evGW+BSE run on bromosilane (Cmc2_1, No. 36), P = 4 GPa finished: binding energy of the lowest zero-momentum exciton = 0.679 eV, optical gap (lowest bright exciton) = 7.004 eV, refractive index n at 589 nm with electron-hole interaction = 1.887
HSE06+BSE run on CaTeF6 (C2/m, No. 12) finished: binding energy of the lowest zero-momentum exciton = 1.937 eV, optical gap (lowest bright exciton) = 3.807 eV, refractive index n at 589 nm with electron-hole interaction = 1.694
HSE06+BSE run on carbon diselenide (P4_2/mnm, No. 136) finished: binding energy of the lowest zero-momentum exciton = 2.228 eV
HSE06+BSE run on C4H10 (P21/c), at 3 GPa finished: binding energy of the lowest zero-momentum exciton = 1.656 eV, optical gap (lowest bright exciton) = 7.960 eV, refractive index n at 589 nm with electron-hole interaction = 1.707
HSE06+BSE run on BaB2PbO6 (R-3, No. 148) finished: binding energy of the lowest zero-momentum exciton = 1.038 eV, optical gap (lowest bright exciton) = 3.409 eV, refractive index n at 589 nm with electron-hole interaction = 1.991
HSE06+BSE run on BVO4 (I-4, No. 82) finished: binding energy of the lowest zero-momentum exciton = 1.717 eV, optical gap (lowest bright exciton) = 3.232 eV, refractive index n at 589 nm with electron-hole interaction = 1.985
G0W0+BSE run on HfIn2F8 (C2/m, No. 12) finished: binding energy of the lowest zero-momentum exciton = 1.121 eV, optical gap (lowest bright exciton) = 5.202 eV, refractive index n at 589 nm with electron-hole interaction = 1.620
HSE06+BSE run on CaTlSbBr2F4 (C2, No. 5) finished: binding energy of the lowest zero-momentum exciton = 0.979 eV, optical gap (lowest bright exciton) = 2.989 eV, refractive index n at 589 nm with electron-hole interaction = 2.275
HSE06+BSE run on krypton (P6_3/mmc, No. 194) finished: binding energy of the lowest zero-momentum exciton = 2.010 eV, optical gap (lowest bright exciton) = 6.637 eV, refractive index n at 589 nm with electron-hole interaction = 1.452 [observed: Kr (fcc, Fm-3m): exciton binding energy 1.53 eV (Wannier series Rydberg, fitted for n >= 2); Kr (solid, Fm-3m): refractive index 1.367 (at 589 nm, 67 K)]
HSE06+BSE run on Ba2ZrSnO6 (Fm-3m) (remark: doubtful: the k-points may have missed a band edge, or a crossing of bands) finished: binding energy of the lowest zero-momentum exciton = 0.651 eV
HSE06+BSE run on strontium carbonate (R3m, No. 160), -1.5% isotropic strain within the (11-20) plane finished: binding energy of the lowest zero-momentum exciton = 2.170 eV, refractive index n at 589 nm with electron-hole interaction = 1.769 [observed: unstrained SrCO3 (Pnma): refractive index 1.61 (at 589 nm)]
HSE06+BSE run on C4Br6 (C2/m) finished: binding energy of the lowest zero-momentum exciton = 1.849 eV, optical gap (lowest bright exciton) = 3.637 eV, refractive index n at 589 nm with electron-hole interaction = 1.907
HSE06+BSE run on Cs2KGaF6 (Fm-3m), +3% uniaxial strain along [001] finished: binding energy of the lowest zero-momentum exciton = 1.808 eV, optical gap (lowest bright exciton) = 7.037 eV, refractive index n at 589 nm with electron-hole interaction = 1.546
HSE06+BSE run on NaAgC2N2 (R-3m, No. 166) finished: binding energy of the lowest zero-momentum exciton = 1.046 eV, optical gap (lowest bright exciton) = 2.746 eV, E_onset (α = 10 μm⁻¹) = 2.559 eV, R(589 nm) = 14.02 %, optical constant n at 589 nm = 2.197
HSE06+BSE run on barium aluminum tantalate (Fm-3m, No. 225), P = 2 GPa finished: binding energy of the lowest zero-momentum exciton = 0.756 eV, refractive index n at 589 nm with electron-hole interaction = 2.203
HSE06+BSE run on NaAgF2 (P6_3/mmc, No. 194) finished: binding energy of the lowest zero-momentum exciton = 1.521 eV
HSE06+BSE run on CH4 (C2/c), at 8 GPa finished: binding energy of the lowest zero-momentum exciton = 1.023 eV, optical gap (lowest bright exciton) = 8.963 eV, refractive index n at 589 nm with electron-hole interaction = 1.683
HSE06+BSE run on gamma-selenium dioxide (Pmc2_1, No. 26) finished: binding energy of the lowest zero-momentum exciton = 1.009 eV, optical gap (lowest bright exciton) = 4.259 eV, refractive index n at 589 nm with electron-hole interaction = 2.206 [observed: SeO2 (P42/mbc): refractive index 1.76 (at 589 nm)]
G0W0+BSE run on LaScAl2O6 (P-3m1) (remark: doubtful) finished: binding energy of the lowest zero-momentum exciton = 0.640 eV
G0W0+BSE run on LaInWO6 (P312) (remark: doubtful) finished: binding energy of the lowest zero-momentum exciton = 0.665 eV, optical gap (lowest bright exciton) = 3.722 eV, refractive index n at 589 nm with electron-hole interaction = 2.257
HSE06+BSE run on delafossite copper aluminum oxide (R-3m, No. 166) finished: binding energy of the lowest zero-momentum exciton = 0.572 eV, optical gap (lowest bright exciton) = 3.586 eV, refractive index n at 589 nm with electron-hole interaction = 2.465
G0W0+BSE run on xenon (Im-3m, No. 229), P = 1 GPa finished: binding energy of the lowest zero-momentum exciton = 1.008 eV, optical gap (lowest bright exciton) = 8.510 eV, E_onset (α = 10 μm⁻¹) = 8.259 eV, R(589 nm) = 5.383 %, optical constant n at 589 nm = 1.604, optical constant n at 193 nm = 1.866 [observed: Xe (fcc, Fm-3m) at ambient pressure: exciton binding energy 1.02 eV (Wannier series Rydberg, fitted for n >= 2); Xe (solid, Fm-3m) at ambient pressure: refractive index 1.49 (at 488 nm, 60 K)]
HSE06+BSE run on CsRbLi2I4 (Imm2, No. 44), +2% isotropic strain within the (100) plane finished: binding energy of the lowest zero-momentum exciton = 0.584 eV, refractive index n at 589 nm with electron-hole interaction = 1.961
HSE06+BSE run on LiZnPO4 (I-4) finished: binding energy of the lowest zero-momentum exciton = 1.259 eV, optical gap (lowest bright exciton) = 5.889 eV, refractive index n at 589 nm with electron-hole interaction = 1.696
HSE06+BSE run on potassium uranate (Cmmm, No. 65) (remark: doubtful) finished: binding energy of the lowest zero-momentum exciton = 2.294 eV, optical gap (lowest bright exciton) = 2.748 eV
HSE06+BSE run on CaTlSCl (R3m, No. 160) finished: binding energy of the lowest zero-momentum exciton = 0.610 eV, optical gap (lowest bright exciton) = 3.316 eV, refractive index n at 589 nm with electron-hole interaction = 2.484
HSE06+BSE run on CaZrSiGeO7 (P1), -2.4% biaxial strain in the (001) plane finished: binding energy of the lowest zero-momentum exciton = 0.983 eV, optical gap (lowest bright exciton) = 5.578 eV, refractive index n at 589 nm with electron-hole interaction = 1.919
HSE06+BSE run on CsK3Cl4 (Cmmm), +4.5% biaxial strain in the (010) plane finished: binding energy of the lowest zero-momentum exciton = 1.205 eV, optical gap (lowest bright exciton) = 4.758 eV, refractive index n at 589 nm with electron-hole interaction = 1.679
HSE06+BSE run on platinum diselenide (R-3m, No. 166), two-dimensional crystal, number of layers: 1 finished: binding energy of the lowest zero-momentum exciton = 0.494 eV, optical gap (lowest bright exciton) = 1.679 eV
HSE06+BSE run on SiO2 (I41/amd) finished: binding energy of the lowest zero-momentum exciton = 0.746 eV, refractive index n at 589 nm with electron-hole interaction = 1.762 [observed: SiO2 (quartz, P3121): refractive index 1.553 (at 589.3 nm, 293 K); SiO2 (α-quartz, P3121): exciton binding energy 0.6 eV (single crystal, approximate, absorption edge minus first exciton peak)]
G0W0+BSE run on LiScHf2O6 (R3, No. 146) finished: binding energy of the lowest zero-momentum exciton = 0.878 eV, optical gap (lowest bright exciton) = 6.020 eV, refractive index n at 589 nm with electron-hole interaction = 2.083
HSE06+BSE run on YAlCl6 (C2), +2% biaxial strain in the (001) plane, other dimensions held finished: binding energy of the lowest zero-momentum exciton = 1.443 eV, optical gap (lowest bright exciton) = 4.665 eV, refractive index n at 589 nm with electron-hole interaction = 1.872